Q: What does GGA-PBEsol give for Pb2FeNbO6 (space group No. 123)?
A: The cell volume (Z = 1) is 124.8 Å³.

Q: What does r²SCAN give for Ta2RuRh (space group I4/mmm)?
A: The cell volume (8 atoms) is 125.8 Å³ and the volume per atom is 15.72 Å³.

Task: estimate the MACE-MPA-0 (machine-learned potential) result for PbSnSSe (space group No. 160).
Answer: cell volume (hexagonal axes, Z = 6) 660.7 Å³

Q: What does GFN1-xTB (tight binding) give for Ti4VC5 (space group No. 166)?
A: The cell volume (hexagonal axes) is 282.8 Å³ and the number of formula units Z is 3.